First-principles data

With DFT-PBEsol, we obtain for tetragonal lithium bismuth selenide Li3BiSe4 (I4/mmm) a volume of the conventional unit cell (Z = 2) of 337.3 Å³ and a volume per atom of 21.08 Å³. Calculations on MnTeO4 (I41md) with r²SCAN+U yield a cell volume V of 281.5 Å³ and a number of atoms in the cell of 24. With r²SCAN+U, we obtain for monoclinic lanthanum magnesium iron oxide La2MgFeO6 (C2/m) a cell volume V of 239.4 Å³ and a number of atoms in the cell of 20. With DFT-r2SCAN, we obtain for hexagonal strontium zinc oxide SrZn4O5 (P63mc) a unit cell volume (Z = 2) of 267.0 Å³.